Simulation summary

β-Ga2O3 (C2/m), Hf on Ga's site next to S on O's site by r²SCAN (remark: Hf_Ga–S_O(+5) may not be converged; the host may rearrange around Hf_Ga–S_O(+5)) → metastable transition level above valence band (+5/+4) 0.38 eV